Calculated properties

Y3FeGe3 (C2/m)
functional: DFT-r2SCAN
formation energy: -0.80 eV/atom

Y6IrAs2 (P-62m, hexagonal)
functional: r2SCAN+rVV10
net spin moment (with spin-orbit coupling): 3.66 μB per formula unit

V4AuZnC2 (P-6m2, hexagonal)
functional: DFT-r2SCAN
interband ε2 (0.5 eV): 71
interband ε2 (0.75 eV): 55
interband ε2 (1 eV): 45
interband ε2 (1.25 eV): 33
interband ε2 (1.5 eV): 30
interband ε2 (2 eV): 30

BiSnMoO6 (P42nm)
functional: r2SCAN+U shifted to the HSE06 gap
refractive index at long wavelengths: 2.46
electronic permittivity: 6.06
refractive index at 589 nm: 2.92
birefringence at long wavelengths: 0.010
birefringence at 589 nm: 0.256
onset of direct absorption at 1 per μm: 1.95 eV

Mn2CoZn (P4mm)
functional: DFT-r2SCAN
density of states within about 0.2 eV of the Fermi level: 0.745 states/eV per atom
mean Fermi velocity: 2.686 10⁵ m/s
spin polarisation near the Fermi level: -49.47 %
largest spin moment on one atom: 3.960 μB

C13H10CuN2O4 (P2_1, monoclinic)
functional: r2SCAN+rVV10
hole mass within layers: 34 m_e
hole density of states mass: 7.5 m_e
effective density of valence states at 300 K: 5.1e+20 per cm³
distance to the next valence band of its spin: 0.00 eV
distance to the valence top of the other spin: 0.15 eV

TbCu4Al8 (I4/mmm, tetragonal)
functional: DFT-r2SCAN
reflectance (450 nm): 66 %
reflectance (550 nm): 64 %
reflectance (633 nm): 63 %
reflectance (650 nm): 63 %

Y6CSe3S2 (C2/m, monoclinic)
functional: DFT-r2SCAN
states at the Fermi level per eV per atom of its element (Y 4d): 0.56
states at the Fermi level per eV per atom of its element (C 2p): 0.070
states at the Fermi level per eV per atom of its element (Se 4p): 0.069
states at the Fermi level per eV per atom of its element (S 3p): 0.046

Sr3MnN3 (Cmcm)
functional: DFT-r2SCAN
energy above hull: 16 meV/atom
cohesive energy: 4.15 eV/atom
density: 4.77 g/cm³

Sr2Pt4Si3 (I-4m2)
functional: DFT-r2SCAN
theoretical band gap: 0.00 eV

BaTa4O11 (P6_322, hexagonal)
functional: DFT-r2SCAN
volume: 13.5 Å³/atom

SrAgP(0001) (P6_3/mmc, hexagonal), a half-occupied layer of Sr termination above AgP
functional: DFT-r2SCAN
remark: The ionisation energy lies outside the usual range, so it may be wrong
outer atoms move out from slab middle (Sr): -0.39 Å